First-principles data

| Compound | Space group | Functional | Band gap pressure coefficient [meV/GPa] | Computed band-gap deformation potential dE_g/d ln V [eV] | Computed rate of change of the minimum vertical gap with the natural logarithm of volume [eV] | K [GPa] |
|---|---|---|---|---|---|---|
| C8H10Ag2N6O4S | C2/c | r2SCAN+rVV10 | -30.3 | 0.84 | 0.71 | 27.6 |
| strontium oxyorthosilicate | P4/ncc, #130 | DFT (r2SCAN) | 81.5 | -4.80 | -4.85 | 58.9 |